DFT-r2SCAN gives SnNiDy (space group Pnma, No. 62) a mean Dy Bader volume of 17.1 Å³, a mean Ni Bader volume of 18.1 Å³ and a mean Sn Bader volume of 25.0 Å³. r²SCAN+U shifted to the HSE06 gap predicts that inverse trirutile WV₂O₆ has a RI at 589 nm (polarization ⊥ c) of 2.84 and a c-axis refractive index at 589 nm of 2.65. DFT-HSE06 predicts that AuK₃O₂ (space group P4₂/mnm, No. 136) has a computed minimum vertical gap between the valence and conduction bands of 3.61 eV, a computed Eg^SOC of 3.43 eV and a computed direct band gap with SOC of 3.48 eV. r²SCAN+U predicts that Ni₃K₂F₈ (space group R3̄m, No. 166) has a B0 of 52 GPa. r²SCAN+rVV10 gives YbAl2Cl8 (space group I41/acd) (remark: has imaginary modes; without LO-TO splitting) a highest-frequency Γ mode without LO–TO splitting of 555 cm⁻¹. r²SCAN with HSE06's shift predicts that amorphous Si65Al35 oxynitride with 22% N (remark: a learned potential made the glass) has a computed band gap energy by the Tauc method of 5.819 eV and a real part of the refractive index at 633 nm of 1.672. DFT-r2SCAN gives Ag₄O₂N₂S (space group Pna2₁, No. 33) an E_hull of 397 meV/atom, a cohesion energy of 3.33 eV/atom and a density of 6.42 g/cm3. DFT-HSE06 predicts that VIBr (space group P2₁/m, No. 11) has a computed minimum vertical gap between the valence and conduction bands of 3.85 eV and a computed Eg^SOC of 3.83 eV.